Calculations on germanium dioxide (GeO2) (P6_3/mmc, hexagonal) with PBE yield a conventional cell volume of 256.6 Å³ and a number of atoms in the cell of 12. Calculations on Pt6FeIr (P-3m1) with PBEsol yield a unit cell volume (Z = 2) of 233.9 Å³ and a volume per atom of 14.62 Å³. Calculations on ZrCd2O4 (C2/m, monoclinic) with r²SCAN yield a unit cell volume (Z = 2) of 191.7 Å³. Calculations on CdMn2O4 (I41/amd) with r2SCAN+U yield a cell volume V of 336.0 Å³ and a number of atoms in the cell of 28. Calculations on Rb3Fe2H9 (P63/mmc) with r²SCAN yield a unit cell volume of 427.6 Å³ and a number of formula units Z of 2. Calculations on Fe4Pd5 (I4/mmm) with PBEsol yield a unit cell volume of 240.9 Å³, a number of atoms in the cell of 18 and a volume per atom of 13.38 Å³. With HSE06, we obtain for ordered Rb0.5Na2.5As (Immm, orthorhombic) a unit cell volume (16 atoms) of 512.4 Å³ and a volume per atom of 32.02 Å³. With HISS+SOC, we obtain for cobalt arsenide (CoAs) (Pnma, orthorhombic) a conventional cell volume of 101.1 Å³ and a number of atoms in the cell of 8. With r²SCAN, we obtain for IrScSi (Pnma, orthorhombic) a volume of the unit cell (Z = 4) of 190.8 Å³ and a volume per atom of 15.90 Å³. With r²SCAN, we obtain for rock-salt plutonium monoselenide a cell volume of 209.4 Å³ and a number of atoms in the cell of 8. With WC, we obtain for ordered Ba0.5Sr0.5MoO4 (I-4m2, tetragonal) a volume of the conventional unit cell (24 atoms) of 428.4 Å³. With PBEsol, we obtain for W3P (I-42m, tetragonal) a unit cell volume of 460.8 Å³ and a number of atoms in the cell of 32. With r²SCAN, we obtain for Sc11Se12 (Cmmm, orthorhombic) a unit-cell volume of 968.8 Å³ and a number of atoms in the cell of 46. With PET-MAD-S 1.6 (machine-learned potential), we obtain for HfCd (P4/nmm) a volume of the conventional unit cell (Z = 2) of 84.78 Å³. With PBE, we obtain for zinc-blende cadmium sulfide (F-43m, cubic) a cell volume V (Z = 4) of 208.8 Å³. Calculations on Al9Co2 (P2_1/c, monoclinic) with r²SCAN yield a conventional cell volume (Z = 2) of 323.2 Å³ and a volume per atom of 14.69 Å³. With r2SCAN+rVV10, we obtain for ordered Al2Se1.5S1.5 (P1, triclinic) a unit-cell volume (10 atoms) of 231.3 Å³ and a volume per atom of 23.13 Å³. Calculations on Bi8Pd3Rh (P2/m, monoclinic) with r2SCAN+rVV10 yield a unit cell volume (12 atoms) of 310.6 Å³. With HSE06, we obtain for CoZrHf2 (Cmc2_1, orthorhombic) a conventional cell volume of 312.4 Å³ and a number of formula units Z of 4. With HSE06, we obtain for Pt2Mo3Ta3 (R32, rhombohedral) a unit-cell volume (hexagonal axes) of 390.0 Å³ and a number of formula units Z of 3. Calculations on ordered Sn0.5Si0.5PbO4 (P2/m, monoclinic) with PBEsol yield a cell volume V (12 atoms) of 143.8 Å³. Calculations on AlGe2Sb (I-42d, tetragonal) with MS1 yield a volume of the unit cell of 424.8 Å³, a number of atoms in the cell of 16 and a volume per atom of 26.55 Å³. Calculations on ZnHgTe2 (P3m1, trigonal) with PBEsol yield a volume of the unit cell of 375.7 Å³ and a number of formula units Z of 3. With SG4, we obtain for SrPd2Ge2 (I4/mmm) a unit cell volume (10 atoms) of 193.9 Å³. With r²SCAN, we obtain for Al2InTlPo4 (I422, tetragonal) a cell volume (16 atoms) of 538.0 Å³ and a volume per atom of 33.63 Å³. With PBE+D3(BJ), we obtain for rock-salt lanthanum monosulfide (Fm-3m, cubic) a volume of the conventional unit cell (8 atoms) of 197.0 Å³. Calculations on AlZr2Hf (I4/mmm, tetragonal) with PBEsol yield a cell volume V of 162.1 Å³ and a number of formula units Z of 2. With PBE, we obtain for Mg3Tb3La2 (Pn-3m, cubic) a unit cell volume of 485.3 Å³ and a number of formula units Z of 2. Calculations on Al5InSb6 (P3m1, trigonal) with PET-OMAD-S (machine-learned potential) yield a unit-cell volume (Z = 1) of 359.4 Å³. Calculations on AlInSrO4 (P2_1/m, monoclinic) with r²SCAN yield a conventional cell volume of 206.1 Å³ and a number of formula units Z of 2. Calculations on Cu2MgCd3O6 (P31m, trigonal) with LDA yield a volume of the unit cell of 160.5 Å³ and a number of formula units Z of 1. Calculations on Mg2SeTe (R3m, rhombohedral) with r²SCAN yield a unit cell volume (hexagonal axes) of 357.4 Å³ and a number of formula units Z of 3.